crystal; space group; system; theory; remark; magnetic moment [μB per atom]
ScHf2Mn9; P1; -; r²SCAN; -; 0.00
WCl2 (tungsten(II) chloride); Cmce, orthorhombic; -; r²SCAN; -; 0.00
MgFeGe4; I4/mcm; -; r²SCAN; -; 0.00
CdPu3; P4mm, tetragonal; -; HSE12s; -; 0.00
CuFePd2; P4/mmm, tetragonal; -0.75% axial strain in the [001] direction; HSE; doubtful: the cells may be in different spin or electronic states, so their differences needn't come from the stated change; 0.98
C2CrHfN2Ti2; Cm, monoclinic; (2,2) superlattice; MS-B86bl; -; 0.28
InPtTi6; Pm-3, cubic; -; r²SCAN; -; 0.00
Sr8Ga2O; C2/m; -; r2SCAN+rVV10; -; 0.01
C4Nb3Zr; R-3m, rhombohedral; -; r²SCAN; -; 0.00
SSeY; Immm, orthorhombic; -; r²SCAN; -; 0.00
C14H16CuN2O6; P21/c, monoclinic; -; r2SCAN+rVV10; -; 0.00
Fe3MnNi3Pd; Imm2, orthorhombic; -; GGA-PBEsol; -; 1.68
CuF6Sr; R-3m, rhombohedral; -; WC; doubtful: the run may have ended in a false, metastable or unconverged electronic or spin state; 0.00
B6OsYb2; Pbam, orthorhombic; -; r²SCAN; -; 0.00
cubic cadmium indium sulfide; -; -; HSE; -; 0.00
Ba2K3O6Ta; C2/m, monoclinic; -; r2SCAN+rVV10; -; 0.00